DFT results

r²SCAN+rVV10 with HSE06 band edges gives an O-for-As substitution in chalcopyrite MgSnAs2 (I-42d, no. 122) (at the chemical potential limit most favorable to the defect) a formation energy with Fermi level in mid gap of 2.78 eV. ensemble Monte Carlo (on r²SCAN's valleys corrected by HSE06) predicts that orthorhombic BaZn2O3 (Immm, no. 71) has a maximum drift velocity of electrons of 1.96 10⁷ cm/s, a field at which electrons reach 90% of their maximum velocity of 330 kV/cm, an electron mobility along the field by Monte Carlo of 120 cm²/(V s), a mean energy of electrons at 100 kV/cm of 0.050 eV, a mean velocity of electrons over their first 50 nm at 100 kV/cm of 0.81 10⁷ cm/s and a drift velocity of electrons at 100 kV/cm of 0.84 10⁷ cm/s.